Q: What does r²SCAN give for SnGeOs2S2 in Pm?
A: The magnetic moment is 0.00 μB per formula unit.